First-principles data

Crystal & Symmetry & Theory & Remark & Result \\
\hline
tetragonal Ba$_4$OPSb & #107 & HSE06 & - & theoretical VBM–CBM gap 1.21 eV \\
BiO2 & Pnna & r²SCAN & - & formation energy from the elements -1.10 eV per atom \\
BaAg$_2$SnSi & I4mm & HSE06 & doubtful: it includes the strain energy of another functional's geometry & formation energy from the elements -0.31 eV per atom \\
tetragonal N$_2$OSr$_3$Zn & #123 & r²SCAN & doubtful: two programs disagree under PBEsol & formation energy from the elements -1.39 eV per atom \\